hexagonal YbCuGe [P63/mmc]; PET-OMat-S (machine-learned potential) (remark: doubtful: it relaxed to a cell whose proportions differ from the given one's by over 8%); cell volume V 109.5 Å³; number of atoms in the cell 6